First-principles data

- Ni(111) on MoN(0001) (δ-MoN structure): r2SCAN+rVV10 interfacial cleavage energy 3.63 J/m^2, adhesion energy W$_{ad}$ (capped at twice the metal's surface energy) 3.63 J/m^2, θ$_c$ 62 deg, interfacial spacing d 1.24 Å
- cubic TiN (100)/anti-PbCl2-type Cs$_2$S (100) interface: r2SCAN+rVV10 (remark: this method failed a lab check: work of separation) work of separation (WoS) 0.283 J/m^2
- C15 ScNi$_2$ (111)/orthorhombic CuTe (001) interface: r2SCAN+rVV10 work of separation (WoS) 1.88 J/m^2, shortest nearest-neighbor distance across the interface 2.42 Å, contact potential V$_c$ -2.03 eV
- fcc Cu (100)/cubic MnS (100) interface: r2SCAN+rVV10 (remark: this method failed a lab check: work of separation) work of separation (WoS) 1.34 J/m^2
- hexagonal Pt$_2$Si$_3$ (0001)/hexagonal Cr$_2$AlC (0001) interface: r2SCAN+rVV10 work of separation (WoS) 4.39 J/m^2, shortest nearest-neighbor distance across the interface 2.24 Å, contact potential V$_c$ -0.568 eV
- bcc Li (100)/rhombohedral Pt$_2$Te$_3$ (0001) interface: r2SCAN+rVV10 work of separation (WoS) 1.21 J/m^2, shortest nearest-neighbor distance across the interface 2.56 Å, contact potential V$_c$ -1.66 eV
- Pm-3m LuMg(100) on P63/mmc Ru(10-11), fit 3: r2SCAN+rVV10 work of separation (WoS) 4.23 J/m^2, shortest nearest-neighbor distance across the interface 2.56 Å, contact potential V$_c$ -1.82 eV
- hexagonal YB$_2$ (10$\bar{1}$1)/hexagonal CuS (0001) interface: r2SCAN+rVV10 work of separation (WoS) 2.24 J/m^2, shortest nearest-neighbor distance across the interface 1.94 Å
- cubic PdCu$_3$ (100)/tetragonal BiOF (001) interface: r2SCAN+rVV10 (remark: this method failed a lab check: work of separation) work of separation (WoS) 1.08 J/m^2
- P42/mnm RuIn3(101) on F-43m GaAs(110): r2SCAN+rVV10 work of separation (WoS) 1.39 J/m^2, shortest nearest-neighbor distance across the interface 2.52 Å, interface dipole barrier -0.50 eV
- pyrochlore Bi$_2$Ir$_2$O$_7$ (111)/rhombohedral InSe (0001) interface: r2SCAN+rVV10 (remark: this method failed a lab check: work of separation) work of separation (WoS) 0.447 J/m^2
- stack of two Pb$_3$As$_2$Te$_6$ monolayers: r2SCAN+rVV10 (remark: this method failed a lab check: work of separation) reversible work of separation per unit interface area 0.375 J/m^2